Simulation summary

With DFT (PBE), we obtain for HgIn4S8Zn (F-43m) a unit-cell volume of 1297 Å³, a number of formula units Z of 4 and a volume per atom of 23.16 Å³.